Within MACE-MPA-0 (machine-learned potential), TaSiC2 (Pmn21) is found to have a conventional cell volume of 97.51 Å³ and a number of formula units Z of 2.
Within r2SCAN, Al3Au2PdHf3 (I-4m2, no. 119) is found to have a unit-cell volume of 362.7 Å³ and a number of atoms in the cell of 18.
Within r2SCAN, Rb2Li2SnO4 (C2/m) is found to have a unit cell volume of 244.6 Å³ and a number of atoms in the cell of 18.
Within r2SCAN, Zn2Au3Sr2 (Cmcm, no. 63) is found to have a unit cell volume of 648.5 Å³ and a number of atoms in the cell of 28.
Within r2SCAN+rVV10, Cu2Rh3La (P6/mmm, no. 191) is found to have a conventional cell volume (6 atoms) of 97.86 Å³ and a volume per atom of 16.31 Å³.
Al5Ir4Ge (Cmmm, no. 65) was studied in PET-OMAD-S (machine-learned potential), where its conventional cell volume equals 281.3 Å³ and its number of formula units Z equals 2.
Within PBE, tetragonal InTe (I4/mcm) is found to have a cell volume (16 atoms) of 535.9 Å³ and a volume per atom of 33.49 Å³.
Within r2SCAN, Mo2VTa2 (R-3m, no. 166) is found to have a volume of the unit cell (hexagonal axes, Z = 3) of 240.5 Å³.